{"formula": "NiRu₂V₃", "sg": "Cmmm", "xc": "DFT (r2SCAN)", "energy above hull [meV/atom]": 79, "cohesive energy [eV/atom]": 5.45, "states at Fermi level [per eV per atom]": 0.73, "unenhanced Sommerfeld coefficient [mJ/(mol K²)]": 10.38, "density [g/cm³]": 8.81}
{"formula": "CoRh₄", "sg": "I4/m", "xc": "PBEsol+DMFT", "electronic heat capacity coefficient γ [mJ/(mol K²)]": 34.485}
{"formula": "FeSi-type ruthenium monosilicide (RuSi)", "xc": "r2SCAN, harmonic", "ratio of the lowest phonon gap's upper edge to its lower (1 if there is no gap) by r2SCAN": 1.04, "zero-point energy by r2SCAN [meV per atom]": 50.4, "vibrational entropy at 298 K by r2SCAN [J/(mol K)]": 44.6}
{"formula": "CoFeLaO₆Sr", "sg": "Cm", "xc": "r2SCAN+U", "isochoric heat capacity (50 K) [J/(mol K)]": 31, "isochoric heat capacity (100 K) [J/(mol K)]": 87, "isochoric heat capacity (200 K) [J/(mol K)]": 167, "isochoric heat capacity (298 K) [J/(mol K)]": 204, "isochoric heat capacity (600 K) [J/(mol K)]": 236, "isochoric heat capacity (1000 K) [J/(mol K)]": 245}
{"formula": "AgPuRuO6", "sg": "C2/c", "xc": "DFT (r2SCAN)", "energy above hull [meV/atom]": 62, "cohesive energy [eV/atom]": 4.86, "states at Fermi level [per eV per atom]": 0.09, "unenhanced Sommerfeld coefficient [mJ/(mol K²)]": 1.80, "density [g/cm³]": 7.61, "formation energy with spin-orbit coupling [eV/atom]": -1.618}
{"formula": "BaPd2Zn", "sg": "R-3m", "xc": "DFT (r2SCAN)", "energy above hull [meV/atom]": 38, "cohesive energy [eV/atom]": 3.53, "states at Fermi level [per eV per atom]": 0.37, "unenhanced Sommerfeld coefficient [mJ/(mol K²)]": 3.48, "density [g/cm³]": 7.37}
{"formula": "RhTi₂", "sg": "I4/mmm", "xc": "DFT (r2SCAN)", "isochoric heat capacity (50 K) [J/(mol K)]": 10.8, "isochoric heat capacity (100 K) [J/(mol K)]": 37.2, "isochoric heat capacity (200 K) [J/(mol K)]": 61.2, "isochoric heat capacity (298 K) [J/(mol K)]": 68.1, "isochoric heat capacity (600 K) [J/(mol K)]": 73.2, "isochoric heat capacity (1000 K) [J/(mol K)]": 74.1}
{"formula": "GeN₂Ti₃", "sg": "P6₃/mmc", "xc": "r2SCAN, quasi-harmonic to first order, at constant pressure, with the electrons' part, if any", "heat capacity at constant pressure at 300 K by r2SCAN [J/(mol K)]": 123.0}
{"formula": "Sc3RuGa3Ge2", "sg": "P-62m", "xc": "PBEsol+DMFT", "electronic heat capacity coefficient γ [mJ/(mol K²)]": 6.066}
{"formula": "Y3FeGa3Sn2", "sg": "P-62m", "xc": "DFT (r2SCAN)", "energy above hull [meV/atom]": 127, "cohesive energy [eV/atom]": 4.12, "states at Fermi level [per eV per atom]": 0.29, "unenhanced Sommerfeld coefficient [mJ/(mol K²)]": 6.03, "density [g/cm³]": 6.53, "formation energy with spin-orbit coupling [eV/atom]": -0.561}
{"formula": "Ba4Cu3ScO9", "sg": "Pm-3n", "xc": "DFT (r2SCAN)", "vibrational entropy (50 K) [J/(mol K)]": 29, "vibrational entropy (100 K) [J/(mol K)]": 112, "vibrational entropy (200 K) [J/(mol K)]": 284, "vibrational entropy (298 K) [J/(mol K)]": 418, "vibrational entropy (600 K) [J/(mol K)]": 688, "vibrational entropy (1000 K) [J/(mol K)]": 899}
{"formula": "HfPTa₂", "sg": "Cmcm", "xc": "DFT (r2SCAN)", "energy above hull [meV/atom]": 3, "cohesive energy [eV/atom]": 7.21, "states at Fermi level [per eV per atom]": 0.39, "unenhanced Sommerfeld coefficient [mJ/(mol K²)]": 3.68, "density [g/cm³]": 13.8, "formation energy with spin-orbit coupling [eV/atom]": -0.803}
{"formula": "Hf₂MgZr₂", "sg": "C2/c", "xc": "DFT (r2SCAN)", "energy above hull [meV/atom]": 83, "cohesive energy [eV/atom]": 5.10, "states at Fermi level [per eV per atom]": 0.97, "unenhanced Sommerfeld coefficient [mJ/(mol K²)]": 11.40, "density [g/cm³]": 8.31, "formation energy with spin-orbit coupling [eV/atom]": 0.061}
{"formula": "Al₃FeSc₄", "sg": "P4/mmm", "xc": "PBEsol+DMFT", "electronic heat capacity coefficient γ [mJ/(mol K²)]": 8.176}
{"formula": "Se₂V₅", "sg": "I4/mmm", "case": "+4.5% [100]/[001] shear strain", "xc": "PBEsol+DMFT", "electronic heat capacity coefficient γ [mJ/(mol K²)]": 18.515}
{"formula": "BaCoNiAs2", "sg": "I-4m2", "case": "on the lattice of BaCoNiP2", "xc": "PBEsol+DMFT", "electronic heat capacity coefficient γ [mJ/(mol K²)]": 15.865}
{"formula": "As₂Nb₃Rh₂", "sg": "P2₁/m", "xc": "PET-MAD, harmonic, on a structure that the potential relaxed and DFT didn't", "ratio of the lowest phonon gap's upper edge to its lower (1 if there is no gap) by a learned potential": 1.04, "zero-point energy by a learned potential [meV per atom]": 32.2, "vibrational entropy at 298 K by a learned potential [J/(mol K)]": 226.1}
{"formula": "Ni₅Pd₁₂Pt", "sg": "C2/m", "xc": "DFT (r2SCAN)", "energy above hull [meV/atom]": 41, "cohesive energy [eV/atom]": 4.34, "states at Fermi level [per eV per atom]": 0.79, "unenhanced Sommerfeld coefficient [mJ/(mol K²)]": 33.5, "density [g/cm³]": 11.61, "formation energy with spin-orbit coupling [eV/atom]": 0.006}
{"formula": "Ba₅Mg₄Si₄", "sg": "I4/m", "xc": "DFT (r2SCAN)", "energy above hull [meV/atom]": 85, "cohesive energy [eV/atom]": 3.10, "states at Fermi level [per eV per atom]": 0.41, "unenhanced Sommerfeld coefficient [mJ/(mol K²)]": 12.6, "density [g/cm³]": 3.79}
{"formula": "BaGaGeZn₂", "sg": "I4mm", "xc": "DFT (r2SCAN)", "energy above hull [meV/atom]": 11, "cohesive energy [eV/atom]": 2.77, "states at Fermi level [per eV per atom]": 0.33, "unenhanced Sommerfeld coefficient [mJ/(mol K²)]": 3.85, "density [g/cm³]": 6.29}
{"formula": "Mo3Co2Cu3", "sg": "R32", "xc": "PBEsol+DMFT", "electronic heat capacity coefficient γ [mJ/(mol K²)]": 28.672}
{"formula": "CdP₂O₆ (cadmium metaphosphate)", "sg": "C2/c", "xc": "DFT (r2SCAN)", "vibrational entropy (50 K) [J/(mol K)]": 17.1, "vibrational entropy (100 K) [J/(mol K)]": 50.4, "vibrational entropy (200 K) [J/(mol K)]": 112.5, "vibrational entropy (298 K) [J/(mol K)]": 164.7, "vibrational entropy (600 K) [J/(mol K)]": 282.6, "vibrational entropy (1000 K) [J/(mol K)]": 386.1}
{"formula": "LiO₆RuSr₂", "sg": "I4/m", "xc": "PBEsol+DMFT", "electronic heat capacity coefficient γ [mJ/(mol K²)]": 19.61}
{"formula": "Ga₃Pd₅Sr₂", "sg": "Ibam", "xc": "DFT (r2SCAN)", "energy above hull [meV/atom]": 73, "cohesive energy [eV/atom]": 3.98, "states at Fermi level [per eV per atom]": 0.40, "unenhanced Sommerfeld coefficient [mJ/(mol K²)]": 9.4, "density [g/cm³]": 7.63}